With r2SCAN, we obtain for Sc4As2PS (P2/m, No. 10) an electron-phonon interaction constant λ_el-ph of 0.18, a share of the total EPC constant due to the three lowest-frequency phonon branches of 9 %, a T_c of 0.00 K, a superconducting Tc from anisotropic theory of 0.00 K, a phonon-enhanced Sommerfeld coefficient of 5.1 mJ/(K² mol of formula units) and a density of states at the Fermi level for both spins of 0.23 per eV per atom. With r2SCAN, we obtain for AgCa2Ge2Si (Fmmm, No. 69) a bulk modulus B_0 of 62 GPa. Calculations on chalcopyrite copper aluminium disulphide (I-42d, No. 122) with a search for surface states (r2SCAN) (remark: may differ on a face or cut of like energy) yield a semilocal-DFT surface bandgap of 2.17 eV. Calculations on RhRu3Yb2Si4 (P-4m2, No. 115) with r2SCAN yield a rhodium 4d occupation number per atom of 8.4, an occupied Rh 4d band center relative to the Fermi level of -3.20 eV, a silicon 3p occupation number per atom of 2.7 and an occupied Si 3p band center relative to the Fermi level of -3.59 eV. With r2SCAN, we obtain for Tc2AcO8Br (C2/m, No. 12) a principal component of the electric field gradient at the bromine site of 11.1 ×10²¹ V/m², a η_Q(Br) of 0.05, a Br NQCC (absolute value) of 83.1 MHz and a highest zero-field quadrupole resonance frequency of the Br nuclei of 41.6 MHz. Calculations on Co2Na2TeO6 (C2/m, No. 12) with r2SCAN+U yield a computed bandgap energy of 2.18 eV. With SCAN0, we obtain for high-temperature barium metasilicate (under biaxial strain of +2.4% in the (001) plane) a computed minimum direct energy gap of 7.330 eV and a median photon energy of the optical transitions of 14.20 eV. With HSE06, we obtain for ScCuCsTe3 (P2_1/m, No. 11) a computed band gap with SOC of 0.00 eV.